When Li2Tl3VF9 in Pmc21 is calculated with PBE+U, the volume of the unit cell (Z = 2) is 504.0 Å³.

We ran r2SCAN meta-GGA on PtPdGeSi in Pmn21 and found that its unit cell volume (Z = 2) is 125.0 Å³ and its volume per atom is 15.63 Å³.

We ran r2SCAN meta-GGA on GaNi2Dy in Pna2_1 and found that its conventional cell volume (16 atoms) is 250.2 Å³ and its volume per atom is 15.64 Å³.

When InPdCa2 in Cmmm is calculated with HISS, the volume of the unit cell (Z = 2) is 204.2 Å³.

We ran r2SCAN meta-GGA on WNbAgO6 in P-31c and found that its unit cell volume is 237.1 Å³, its number of atoms in the cell is 18 and its volume per atom is 13.17 Å³.

When SnNbO4 in Cm is calculated with r2SCAN meta-GGA, the conventional cell volume (24 atoms) is 317.5 Å³.

When SnCaTeO6 in P312 is calculated with MACE-MPA-0 (machine-learned potential), the conventional cell volume is 126.1 Å³ and the number of formula units Z is 1.

When In2Zr6C in Fm-3m is calculated with r2SCAN meta-GGA, the cell volume is 744.5 Å³ and the number of formula units Z is 4.

We ran PBE+D3(BJ) on AsPSeTe2 in R3m and found that its cell volume (hexagonal axes) is 364.7 Å³, its number of formula units Z is 3 and its volume per atom is 24.31 Å³.

We ran SevenNet-l3i5 (machine-learned potential) on SnGe2Si in Cm and found that its unit cell volume is 406.9 Å³, its number of atoms in the cell is 16 and its volume per atom is 25.43 Å³.

We ran r²SCAN+rVV10 on thallium tetrathiophosphate in Pnma and found that its unit cell volume (32 atoms) is 847.0 Å³.

When BaTe in Pm-3m is calculated with WC, the unit cell volume is 72.79 Å³ and the number of atoms in the cell is 2.

We ran r2SCAN meta-GGA on PbSiCSn in P3m1 and found that its unit cell volume is 178.6 Å³ and its number of formula units Z is 2.

When MnBiO2Br in P4mm is calculated with r²SCAN+rVV10, the unit-cell volume (5 atoms) is 97.55 Å³.

When BaSr2In3Sn3H3 in R3 is calculated with PET-OMAD-S (machine-learned potential), the volume of the unit cell (hexagonal axes, 36 atoms) is 877.9 Å³.

When In3As2Sb in P3m1 is calculated with r2SCAN meta-GGA, the unit cell volume is 368.5 Å³, the number of atoms in the cell is 12 and the volume per atom is 30.71 Å³.

When Ni4GeSn in P-6m2 is calculated with AM05, the unit cell volume is 75.64 Å³ and the number of formula units Z is 1.

We ran r2SCAN meta-GGA on CrB-type strontium monosilicide and found that its cell volume V (Z = 4) is 221.4 Å³.

When Co2EuSi2 in I4/mmm is calculated with DFT (PBE), the unit-cell volume is 154.0 Å³ and the number of atoms in the cell is 10.

We ran r2SCAN meta-GGA on NdCdMg2 in Fm-3m and found that its conventional cell volume is 394.2 Å³ and its number of atoms in the cell is 16.

When Cr3Cu2SbS8 in R-3m is calculated with HSE06 hybrid DFT, the unit cell volume (hexagonal axes, Z = 3) is 760.2 Å³ and the volume per atom is 18.10 Å³.

We ran PBE+D3(BJ) on AlB7N8 in Cm and found that its conventional cell volume (Z = 2) is 304.7 Å³.

When Ga4ZnAs4S in Cm is calculated with r2SCAN meta-GGA, the volume of the unit cell (20 atoms) is 443.4 Å³ and the volume per atom is 22.17 Å³.

When Janus SnSSe in P3m1 is calculated with vdW-DF-cx, the volume of the unit cell (Z = 1) is 72.46 Å³.

We ran DFT (PBEsol) on SnF4 in I41md (remark: doubtful) and found that its unit cell volume is 277.7 Å³ and its number of formula units Z is 4.

We ran r²SCAN+U on FeCu2O4 in Imma and found that its unit cell volume is 572.9 Å³, its number of atoms in the cell is 56 and its volume per atom is 10.23 Å³.

When SnNaP in P6_3mc is calculated with PBEsol+D3(BJ), the cell volume is 144.5 Å³ and the number of atoms in the cell is 6.

When Al4GaInP6 in C222 is calculated with DFT (PBEsol), the unit cell volume (Z = 2) is 507.3 Å³.

We ran r2SCAN meta-GGA on Al6ZnRu5 in Immm and found that its unit-cell volume (Z = 2) is 321.4 Å³ and its volume per atom is 13.39 Å³.

When Sn2InAlBa2H2 in Pm is calculated with DFT (PBEsol), the volume of the unit cell (8 atoms) is 195.0 Å³.

When NdAuGa3 in I4mm is calculated with r2SCAN meta-GGA, the cell volume (10 atoms) is 199.1 Å³.

We ran r2SCAN meta-GGA on Ti7AlN2 in Fm-3m and found that its unit cell volume is 566.7 Å³, its number of formula units Z is 4 and its volume per atom is 14.17 Å³.